DFT results

crystal  space group  method  remark  result  measured
IrN2O7  P21  r²SCAN+rVV10  the magnetic order is undecided  largest atomic magnetic moment 0.13 μB; saturation magnetic polarisation J_s 0.01 T; Fermi-level spin polarization magnitude 24 %  -
Fe₃O₄  Cmcm  r²SCAN+U  -  largest atomic magnetic moment 3.89 μB; saturation magnetic polarisation J_s 0.00 T; energy of the lowest non-ferromagnetic order relative to the ferromagnetic state -106 meV per magnetic atom  Fe3O4 (Fd-3m): ordered moment = 3.6 μB (single crystal, for Fe, 298 K, B (octahedral) site, possibly 1.2% Ti, room temperature uncertain); Fe3O4 (magnetite, Fd-3m): saturation magnetisation = 0.603 T (298 K)